R-3c GaF3(11-20) on P212121 BaGeO3(001) / r²SCAN+rVV10 with HSE06 band edges / valence band offset of the film with respect to the substrate -3.10 eV / conduction band offset of the film with respect to the substrate -0.84 eV
P42/mnm MgF2(100) on C2/m AlNbO4(20-1) / r²SCAN+rVV10 with HSE06 band edges / valence band offset of the film with respect to the substrate -4.02 eV / conduction band offset of the film with respect to the substrate 0.497 eV
AlInP2(100) [P-4m2] [zincblende (110)] grown on LaCuOSe(102) [P4/nmm] / r²SCAN+rVV10 with HSE06 band edges / valence band offset of the film with respect to the substrate -0.25 eV / conduction band offset of the film with respect to the substrate -0.69 eV
LaGaO3(100) [Pnma] grown on GdGaO3(001) [Pnma] / r²SCAN+rVV10 with HSE06 band edges (remark: 4f levels left out) / valence band offset of the film with respect to the substrate -0.183 eV / conduction band offset of the film with respect to the substrate -0.502 eV
F-43m InP(110) on P-4m2 AlInAs2(100) [zincblende (110)] / r²SCAN+rVV10 (remark: not checked against measurements) / valence band offset of the film with respect to the substrate -0.24 eV / conduction band offset of the film with respect to the substrate -0.32 eV
Pnma LaYO3(001) on F-43m GaSb(110) / r²SCAN+rVV10 with HSE06 band edges / valence band offset of the film with respect to the substrate -3.01 eV / conduction band offset of the film with respect to the substrate 2.73 eV
Si(111) [Fd-3m] grown on ScPO4(100) [I41/amd] / r²SCAN+rVV10 with HSE06 band edges / valence band offset of the film with respect to the substrate 4.90 eV / conduction band offset of the film with respect to the substrate -0.70 eV
CuGaTe2(110) [I-42d] grown on CuInSe2(110) [I-42d] / DFT-HSE06 / valence band offset of the film with respect to the substrate 0.55 eV
InP(110) [F-43m] grown on CdSnP2(110) [I-42d] / r²SCAN+rVV10 (remark: not checked against measurements) / valence band offset of the film with respect to the substrate -0.05 eV / conduction band offset of the film with respect to the substrate 0.17 eV
HfSe2(0001) [P-3m1] grown on InSb(110) [F-43m] / r²SCAN+rVV10 with HSE06 band edges / valence band offset of the film with respect to the substrate -0.896 eV / conduction band offset of the film with respect to the substrate 0.0140 eV
InSb(110) [F-43m] grown on HoNiSb(110) [F-43m] / r²SCAN+rVV10 with HSE06 band edges (remark: 4f levels left out) / valence band offset of the film with respect to the substrate -0.30 eV / conduction band offset of the film with respect to the substrate -0.62 eV
P42/mnm SnO2(100) on R-3m Ba3As2O8(01-12) / r²SCAN+rVV10 with HSE06 band edges / valence band offset of the film with respect to the substrate 0.0409 eV / conduction band offset of the film with respect to the substrate -3.38 eV
Mg2GeO4(110) [Fd-3m] grown on Cu3TaSe4(110) [P-43m] / r²SCAN+rVV10 with HSE06 band edges / valence band offset of the film with respect to the substrate -2.41 eV / conduction band offset of the film with respect to the substrate 0.444 eV
PbTiO3(110) [Pm-3m] grown on Ca3SiO(100) [Pnma] / r²SCAN+rVV10 with HSE06 band edges / valence band offset of the film with respect to the substrate -2.89 eV / conduction band offset of the film with respect to the substrate -0.74 eV
NaCl(100) [Fm-3m] grown on SrTiN2(001) [P4/nmm] / r²SCAN+rVV10 with HSE06 band edges / valence band offset of the film with respect to the substrate -3.11 eV / conduction band offset of the film with respect to the substrate 1.66 eV
CuAlSe2(103) [I-42d] grown on CuInS2(103) [I-42d], coincidence cell 4 / r²SCAN+rVV10 with HSE06 band edges (remark: not checked against measurements) / valence band offset of the film with respect to the substrate 0.01 eV / conduction band offset of the film with respect to the substrate 1.13 eV
SnS2(0001) [P-3m1] grown on GaN(0001)A [P63mc] / r²SCAN+rVV10 with HSE06 band edges / valence band offset of the film with respect to the substrate 0.66 eV / conduction band offset of the film with respect to the substrate -0.25 eV
ZnS(110) [F-43m] grown on LaGaO3(100) [Pnma], coincidence cell 2 / r²SCAN+rVV10 with HSE06 band edges / valence band offset of the film with respect to the substrate 2.00 eV / conduction band offset of the film with respect to the substrate -0.101 eV
MgGeP2(110) [I-42d] grown on HgCdTe2(001) [P-4m2] [zincblende (100)] / r²SCAN+rVV10 with HSE06 band edges / valence band offset of the film with respect to the substrate -0.517 eV / conduction band offset of the film with respect to the substrate 1.14 eV
InGaSb2(100) [P-4m2] [zincblende (110)] grown on Xe(100) [Fm-3m] / r²SCAN+rVV10 with HSE06 band edges / valence band offset of the film with respect to the substrate 3.75 eV / conduction band offset of the film with respect to the substrate -3.10 eV
LiF(100) [Fm-3m] grown on SrHfO3(010) [Pnma] / r²SCAN+rVV10 with HSE06 band edges / valence band offset of the film with respect to the substrate -2.98 eV / conduction band offset of the film with respect to the substrate 3.13 eV
Tl2PtCl6(111) [Fm-3m] grown on RbLuS2(0001) [R-3m] / r²SCAN+rVV10 with HSE06 band edges / valence band offset of the film with respect to the substrate -1.89 eV / conduction band offset of the film with respect to the substrate -2.56 eV
Y3TaO7(010) [C2221] grown on Cu2ZnSnS4(001) [I-4] / r²SCAN+rVV10 with HSE06 band edges / valence band offset of the film with respect to the substrate -2.92 eV / conduction band offset of the film with respect to the substrate 0.812 eV
Bi2O2S(110) [Pnnm] grown on GeSb2Te4(0001) [R-3m] / r²SCAN+rVV10 with HSE06 band edges / valence band offset of the film with respect to the substrate -0.55 eV
La2O3(110) [Ia-3] grown on YScO3(001) [Pnma] / r²SCAN+rVV10 with HSE06 band edges / valence band offset of the film with respect to the substrate 0.00 eV / conduction band offset of the film with respect to the substrate -1.40 eV
Bi2O2Se(112) [I4/mmm] grown on MoSe2(0001) [P63/mmc] / r²SCAN+rVV10 with HSE06 band edges / valence band offset of the film with respect to the substrate 0.0185 eV
Ta2O5(100) [C2/c] grown on GeS(100) [Pnma] / r²SCAN+rVV10 with HSE06 band edges / valence band offset of the film with respect to the substrate -3.55 eV / conduction band offset of the film with respect to the substrate -0.55 eV
MgF2(101) [P42/mnm] grown on Te2O5(001) [P21] / r²SCAN+rVV10 with HSE06 band edges / valence band offset of the film with respect to the substrate -2.33 eV / conduction band offset of the film with respect to the substrate 3.97 eV
Pna21 BeSiN2(010) on F-43m InSb(110) / r²SCAN+rVV10 with HSE06 band edges / valence band offset of the film with respect to the substrate -2.39 eV / conduction band offset of the film with respect to the substrate 4.02 eV
CuInO2(01-12) [R-3m] grown on ScN(100) [Fm-3m] / r²SCAN+rVV10 with HSE06 band edges / valence band offset of the film with respect to the substrate -0.59 eV / conduction band offset of the film with respect to the substrate 0.17 eV
Ag2GeS3(010) [Cmc21] grown on C(111) [Fd-3m] / r²SCAN+rVV10 with HSE06 band edges / valence band offset of the film with respect to the substrate 0.89 eV / conduction band offset of the film with respect to the substrate -2.80 eV
AgAlTe2(110) [I-42d] grown on CdSnAs2(110) [I-42d] / r²SCAN+rVV10 (remark: not checked against measurements) / valence band offset of the film with respect to the substrate -0.11 eV / conduction band offset of the film with respect to the substrate 1.47 eV